First-principles data

Nb4MoMn (P4/mmm)
functional: DFT (r2SCAN)
volume-normalized absorption cross section of a small nanosphere in water (400–700 nm): 9.7 μm²/μm³
volume-normalized absorption cross section of a small nanosphere in water (700–1350 nm): 3.6 μm²/μm³

Zr4IrBi2 (I4/mcm)
functional: DFT (r2SCAN)
volume-normalized absorption cross section of a small nanosphere in water (400–700 nm): 13 μm²/μm³
volume-normalized absorption cross section of a small nanosphere in water (700–1350 nm): 4.7 μm²/μm³

ScNi4Al8 (I4/mmm)
functional: DFT (r2SCAN)
volume-normalized absorption cross section of a small nanosphere in water (400–700 nm): 14 μm²/μm³
volume-normalized absorption cross section of a small nanosphere in water (700–1350 nm): 5.6 μm²/μm³

PdAu2Ga3 (Pmc21)
functional: DFT (r2SCAN)
volume-normalized absorption cross section of a small nanosphere in water (400–700 nm): 11 μm²/μm³
volume-normalized absorption cross section of a small nanosphere in water (700–1350 nm): 3.5 μm²/μm³

V3MoRu2 (P4/mmm)
functional: DFT (r2SCAN)
volume-normalized absorption cross section of a small nanosphere in water (400–700 nm): 7.3 μm²/μm³
volume-normalized absorption cross section of a small nanosphere in water (700–1350 nm): 3.1 μm²/μm³

ZnNiTe (R3m)
functional: r2SCAN+rVV10
volume-normalized absorption cross section of a small nanosphere in water (400–700 nm): 21 μm²/μm³
volume-normalized absorption cross section of a small nanosphere in water (700–1350 nm): 7.6 μm²/μm³

Ca6Pt5Ag (Cmmm)
functional: DFT (r2SCAN)
volume-normalized absorption cross section of a small nanosphere in water (400–700 nm): 30 μm²/μm³
volume-normalized absorption cross section of a small nanosphere in water (700–1350 nm): 3.2 μm²/μm³

Mo2IrPd (Pmm2)
functional: DFT (r2SCAN)
volume-normalized absorption cross section of a small nanosphere in water (400–700 nm): 7.7 μm²/μm³
volume-normalized absorption cross section of a small nanosphere in water (700–1350 nm): 3.9 μm²/μm³

AgCuGeF6 (P-31c)
functional: DFT (r2SCAN)
volume-normalized absorption cross section of a small nanosphere in water (400–700 nm): 1.7 μm²/μm³
volume-normalized absorption cross section of a small nanosphere in water (700–1350 nm): 1.4 μm²/μm³

Tl2AgAuTe2 (P-6m2)
functional: r2SCAN+rVV10
volume-normalized absorption cross section of a small nanosphere in water (400–700 nm): 7.3 μm²/μm³
volume-normalized absorption cross section of a small nanosphere in water (700–1350 nm): 1.7 μm²/μm³

Sc3IrZn2 (Cmmm)
functional: DFT (r2SCAN)
volume-normalized absorption cross section of a small nanosphere in water (400–700 nm): 18 μm²/μm³
volume-normalized absorption cross section of a small nanosphere in water (700–1350 nm): 6.7 μm²/μm³

La2PSe (Pmmn)
functional: r2SCAN+rVV10
volume-normalized absorption cross section of a small nanosphere in water (400–700 nm): 8.5 μm²/μm³
volume-normalized absorption cross section of a small nanosphere in water (700–1350 nm): 24 μm²/μm³